Simulation summary

Crystal  Symmetry  Theory  Cv (T = 50 K) [J/(mol K)]  Cv (T = 100 K) [J/(mol K)]  Cv (T = 200 K) [J/(mol K)]  Cv (T = 298 K) [J/(mol K)]  Cv (T = 600 K) [J/(mol K)]  Cv (T = 1000 K) [J/(mol K)]
Zn4SeS3  R3m, No. 160  DFT (r2SCAN)  51.2  109.6  164.8  182.4  195.2  197.6
MgH2Se2O8  P21/c, No. 14  DFT (r2SCAN)  40  92  164  207  269  295
BaSm2O4  Pnma, No. 62  DFT (r2SCAN)  35.7  79.1  130.2  150.5  168.0  172.2
GeAs4Se8  F-43m, No. 216  r2SCAN+rVV10  134  237  296  311  321  322
LaAu  Pnma  DFT (r2SCAN)  33.2  44.6  48.4  49.2  49.8  49.8
NH3  P213, No. 198  r2SCAN+rVV10  8.0  20.0  34.8  42.4  57.6  70.4
La3Si2O8F  C2/c  DFT (r2SCAN)  49  122  209  256  316  336
CsSmS2  R-3m  r2SCAN+rVV10  37.6  68.0  89.2  94.8  98.4  99.2
CsSm2CuSe4  Cmcm, No. 63  r2SCAN+rVV10  91.2  155.2  186.4  193.6  197.6  199.2
LuNbO4  P2/c, No. 13  DFT (r2SCAN)  17.4  47.4  90.0  113.4  138.0  145.2
Ba(BrO3)2  Fdd2, No. 43  DFT (r2SCAN)  67.5  109.8  150.3  175.5  207.0  217.8
Be2(BO3)(OH)·H2O  P1, No. 1  r2SCAN+rVV10  11  35  82  122  195  232